Simulation summary

BLYP gives CuBC$_4$N$_4$ (P$\bar{4}$3m) (-4.5% uniaxial strain along [001]) an ε$_s$ of 3.

DFT-r2SCAN gives Hf2Ti3Ni2 (C2/m) a shear modulus μ of 41.5 GPa, an elastic modulus of 113 GPa, a Poisson's coefficient ν of 0.36, a theoretical density of 8.77 g/cm³, a bulk modulus of elasticity of 135 GPa and an A^U of 2.5.

DFT-HSE06 gives Zr$_2$GeC MAX phase (+2.25% biaxial strain in the (0001) plane) a calculated E$_g$ of 0.0 eV.

DFT-r2SCAN predicts that antiperovskite CdNi$_3$N has a ħω_ph at 50% of cumulative ρ(77 K) of 10 meV.

DFT-r2SCAN gives the GaZnTi(11$\bar{2}$0) surface (P6$_3$/mmc) (6.3 Å film) a specific surface energy of 1.6 J/m^2.

PET-MAD-S 1.6+D3(BJ) (machine-learned potential) gives ordered HgSe$_{0.125}$Te$_{0.875}$ (P$\bar{4}$2m) a formation energy of -0.2 eV atom⁻¹.

r2SCAN+rVV10 predicts that cubic SrSe(100) grown on X$_1$-La$_2$SiO$_5$(010) has a separation work of 0.79 J/m^2, a shortest nearest-neighbour distance across the interface of 2.50 Å and a dipole-induced potential shift at the interface of 0.62 eV.

r2SCAN+rVV10 predicts that In$_3$Sc$_2$YSe$_6$ (C2/m) has a high-frequency edge of the phonon DOS of 277 cm^-1, a highest long-wavelength LO phonon frequency ω$_{LO}$ of 277 cm^-1, an average phonon frequency of 120 cm^-1, a T$_D$ derived from the average phonon frequency of 229 K, a largest frequency gap in the phonon band structure of 0 cm^-1 and an E$_{ZPE}$ of 22.2 meV atom⁻¹.

DFT-r2SCAN gives the 119Sn Mössbauer effect in Sn$_2$Al$_3$NiCa$_3$ (P$\bar{6}$2m) a Sn Mössbauer shift δ (w.r.t. CaSnO$_3$ or SnO$_2$) of 1.95 mm/s, a Sn Mössbauer ΔE$_Q$ of 1.93 mm/s, an electric field gradient V$_{zz}$ at Sn of -23.3 ×10²¹ V/m² and a quadrupole asymmetry parameter for tin of 0.00.

DFT-r2SCAN predicts that the Rh$_5$LaSi$_2$(103) surface (Immm) (Si-terminated, with 2 Rh beneath) has an isotropic part of the surface stress tensor (positive for tension) of 1.5 N/m.

r2SCAN+U gives AuFeO$_4$ (I4$_1$md) (at 600 K) a lattice contribution to the thermal conductivity of 6.6 W m-1 K-1, a lattice thermal conductivity without isotope scattering of 6.6 W m-1 K-1, a polycrystalline lattice thermal conductivity (100 nm grain size) of 5.0 W m-1 K-1, a lattice contribution to the thermal diffusivity of 1.9 mm²/s, a C$_V$ per unit volume of 3.51 MJ/(m³ K) and a heat-capacity-weighted anharmonic linewidth-to-frequency ratio in percent of 2.4.

DFT-r2SCAN gives CdBeSe2 (Cm) a c-axis electron effective mass of 0.17 mₑ, a m$_e$* along b of 0.19 mₑ and an effective mass of electrons normal to the (100) plane of 0.22 mₑ.